1. LaGe (Cmcm, no. 63), (021) face: r²SCAN adsorption energy of the undissociated NH3 molecule with the r²SCAN meta-GGA -0.78 eV
2. Fe6CoSi (P4/mmm, no. 123), (100) face: r²SCAN adsorption energy of the undissociated NH3 molecule with the r²SCAN meta-GGA -0.90 eV